DFT results

r2SCAN run on monoclinic La2ONBr [C2/m, monoclinic] finished: mean Bader atomic volume of lanthanum = 21.9 Å³, mean Bader atomic volume of oxygen = 16.1 Å³, mean Bader atomic volume of nitrogen = 17.5 Å³, mean Bader atomic volume of bromine = 37.9 Å³
r2SCAN run on orthorhombic TiTaB3 [Cmcm, orthorhombic] finished: C44 = 255 GPa, C55 = 268 GPa, C66 = 259 GPa
r2SCAN run on orthorhombic strontium dinitrate (Sr(NO3)2) [Fdd2, orthorhombic] finished: energy offset between the first and second valence bands = 0.00 eV
r2SCAN run on tetragonal ZrMo4 [I4/m, tetragonal] finished: shortest Mo–Mo bond length = 2.73 Å, d_NN(Zr–Mo) = 2.84 Å
r2SCAN+rVV10 run on monoclinic NiPt5Te12 [C2/m, monoclinic] finished: Fermi-level DOS projected onto Ni 3d orbitals (per eV per Ni atom) = 0.70, Fermi-level DOS projected onto Pt 5d orbitals (per eV per Pt atom) = 0.15, Fermi-level DOS projected onto Te 5s orbitals (per eV per Te atom) = 0.015, Fermi-level DOS projected onto Te 5p orbitals (per eV per Te atom) = 0.30
a thermal average over PBEsol's bands (fitted to HSE06's) run on tetragonal ZnAl2GeN4 [I-42m, tetragonal] finished: m*_cond (electrons, HSE06 bands) = 0.296 mₑ
r2SCAN run on monoclinic AgAlGe2O6 [C2/c, monoclinic] finished: highest polar LO phonon frequency = 1035 cm^-1
r2SCAN+rVV10 run on NaPrTe2 [Fd-3m], self-trapped electron (remark: no self-trapped carrier was found) finished: polaron binding energy = 0.00 eV
HSE06 run on monoclinic BaV2TeO8 [P21/c, monoclinic], Mo substituting for vanadium (Mo_V), site 4e at 0.49 0.16 0.41 finished: (+/0) CTL above the VBM = 2.27 eV, (+/0) CTL below the CBM = 1.61 eV, (0/−) CTL above the VBM = 3.57 eV, (0/−) CTL below the CBM = 0.31 eV
r2SCAN run on monoclinic Ca2Cu2Al3 [C2/m, monoclinic] finished: cell volume per atom = 19.6 Å3/atom
r2SCAN run on tetragonal MgLaCuGa2 [I-4m2, tetragonal] finished: lattice parameter a = 4.312 Å, c = 10.99 Å
r2SCAN run on monoclinic FeCo3P4 [Pm, monoclinic] finished: modulus of rigidity (G) = 127 GPa, Young modulus = 317 GPa, Poisson's ratio ν = 0.25, ρ = 6.61 g/cm³, hydrostatic bulk modulus = 211 GPa
HSE06 run on bixbyite In2O3 [Ia-3], Si on In's site next to W on In's site finished: E_b (energy released on pairing) for Si_In^+ + W_In^3+ -> (Si_In–W_In)^4+ = -0.05 eV
HSE06 run on tetragonal ZnIn2GeP4 [I-42m, tetragonal] finished: calculated band gap = 1.69 eV
r2SCAN+U+rVV10 run on CuFe2Cl6 [Cc] finished: mean Bader atomic volume of copper = 12.6 Å³, mean Bader atomic volume of iron = 12.9 Å³, mean Bader atomic volume of chlorine = 29.4 Å³
r2SCAN run on orthorhombic LaNiIr [Imma, orthorhombic] finished: electric field gradient (EFG) V_zz at nickel nuclei = -2.64 ×10²¹ V/m², Ni quadrupolar asymmetry parameter η_Q = 0.56
r2SCAN run on tetragonal GdCoAl5 [P4/mmm, tetragonal] finished: magnetic moment per atom = 0.00 μB per atom
r2SCAN run on tetragonal Ba2PdIrO6 [I4/m, tetragonal], 193Ir nuclear gamma resonance (NGR) spectrum finished: isomer shift (IS) at the Ir site relative to Ir metal = 0.55 mm/s
vdW-DF run on orthorhombic Zn3SSeTe [Imm2, orthorhombic], +3% uniaxial strain along [010] finished: electron effective mass m* = 0.12 mₑ
HSEsol run on orthorhombic Li2SrPH [Cmcm, orthorhombic] finished: calculated band gap = 2.07 eV
r2SCAN run on tetragonal RuIr3 [I4/mmm, tetragonal] finished: Im ε_inter at ħω = 3 eV = 21, Im ε_inter at ħω = 5 eV = 6.2
r2SCAN run on monoclinic Y5Pt2Ge5 [C2/m, monoclinic] finished: Fermi-level DOS projected onto Y 4d orbitals (per eV per Y atom) = 0.34, Fermi-level DOS projected onto Pt 5d orbitals (per eV per Pt atom) = 0.21, Fermi-level DOS projected onto Ge 4s orbitals (per eV per Ge atom) = 0.031, Fermi-level DOS projected onto Ge 4p orbitals (per eV per Ge atom) = 0.28
r2SCAN run on cubic CaCu3Ir4O12 [Im-3, cubic] finished: cell volume per atom = 10.4 Å3/atom
HSE06 run on rhombohedral Mo2AuC [R-3m, rhombohedral] finished: cell volume per atom = 13.8 Å3/atom